Simulation summary

TaAl₅ (space group Amm2, no. 38) by r2SCAN meta-GGA -> electronic density of states near the Fermi level (within about 0.2 eV) 0.337 states/eV per atom, Drude ħω_p (rms average over x, y and z) 5.546 eV, (ρλ)_avg over directions 13.40 10⁻¹⁶ Ω m²
V₃Pd₂ (space group I4/mmm, no. 139) by vdW-DF3-opt1 -> electronic density of states near the Fermi level (within about 0.2 eV) 0.880 states/eV per atom
CoFe (space group P-3m1) by r2SCAN meta-GGA (remark: not the ground state) -> electronic density of states near the Fermi level (within about 0.2 eV) 0.843 states/eV per atom, average vF 3.027 10⁵ m/s, degree of spin polarisation around EF -69.89 %, largest local magnetic moment (spin contribution) 2.780 Bohr magnetons; vs experimental value: CoFe (Pm-3m): ordered moment 2.9 μB (for Fe)
GdTe2 (space group P4/nmm), +2% uniaxial strain along [001], other dimensions held by HSE06 hybrid DFT (remark: doubtful) -> electronic density of states near the Fermi level (within about 0.2 eV) 0.146 states/eV per atom
Hf2Mn (space group I4/mmm), on the lattice of Ta2Mn by AM05 -> electronic density of states near the Fermi level (within about 0.2 eV) 1.222 states/eV per atom, average vF 2.867 10⁵ m/s
V₄Mo₃Mn (space group P4/mmm, no. 123) by r2SCAN meta-GGA -> electronic density of states near the Fermi level (within about 0.2 eV) 0.571 states/eV per atom
LaRuIrB₂ (space group I4̄m2, no. 119) by r2SCAN+rVV10 -> electronic density of states near the Fermi level (within about 0.2 eV) 0.242 states/eV per atom
AuB (space group P4/nmm) by AM05 -> electronic density of states near the Fermi level (within about 0.2 eV) 0.316 states/eV per atom, average vF 6.100 10⁵ m/s